amorphous TaSiHfOx (Ta:Si:Hf = 40:39:21) | r²SCAN+rVV10 (remark: a learned potential made the glass) | electronic dielectric constant 3.28 | static dielectric constant 10.4
amorphous Sn-Zn-O (cation ratio Sn:Zn = 63:37) | r²SCAN+rVV10 (remark: a learned potential made the glass) | electronic dielectric constant 4.25 | static dielectric constant 14.3